{"compound": "α-CeIr2Si2", "method": "DFT-r2SCAN", "permittivity at 633 nm (ε1)": 6.0, "permittivity at 633 nm (ε2)": 20}
{"compound": "ScCo2B2", "space_group": "I4/mmm, tetragonal", "method": "DFT-r2SCAN", "permittivity at 633 nm (ε1)": 0.59, "permittivity at 633 nm (ε2)": 21}
{"compound": "Ti2FeCo", "space_group": "Fm-3m, cubic", "method": "DFT-r2SCAN", "permittivity at 633 nm (ε1)": 9.9, "permittivity at 633 nm (ε2)": 28}
{"compound": "Pd2Pt5Al", "space_group": "Pbam, orthorhombic", "method": "DFT-r2SCAN", "permittivity at 633 nm (ε1)": -17, "permittivity at 633 nm (ε2)": 25}
{"compound": "TcAuAl2", "space_group": "P4/mmm, tetragonal", "method": "DFT-r2SCAN", "permittivity at 633 nm (ε1)": 0.97, "permittivity at 633 nm (ε2)": 19}
{"compound": "Mg3Rh2Ga9", "space_group": "Immm", "method": "DFT-r2SCAN", "permittivity at 633 nm (ε1)": -1.6, "permittivity at 633 nm (ε2)": 31}
{"compound": "Hf3Zn2Al4", "space_group": "C2/m, monoclinic", "method": "DFT-r2SCAN", "permittivity at 633 nm (ε1)": 5.4, "permittivity at 633 nm (ε2)": 19}
{"compound": "SnAsSe4", "space_group": "C2/m, monoclinic", "method": "r²SCAN+rVV10", "permittivity at 633 nm (ε1)": 9.7, "permittivity at 633 nm (ε2)": 5.0}
{"compound": "ScHfAu2Ga2", "space_group": "P-6m2", "method": "DFT-r2SCAN", "permittivity at 633 nm (ε1)": 2.1, "permittivity at 633 nm (ε2)": 26}
{"compound": "AgPtAuO4", "space_group": "Imma, orthorhombic", "method": "DFT-r2SCAN", "permittivity at 633 nm (ε1)": 5.9, "permittivity at 633 nm (ε2)": 4.9}
{"compound": "Cu2Au4AlSb", "space_group": "R-3m, rhombohedral", "method": "DFT-r2SCAN", "permittivity at 633 nm (ε1)": -18, "permittivity at 633 nm (ε2)": 16}
{"compound": "Pd3RhSe8", "space_group": "R-3m, rhombohedral", "method": "r²SCAN+rVV10", "permittivity at 633 nm (ε1)": 6.0, "permittivity at 633 nm (ε2)": 21}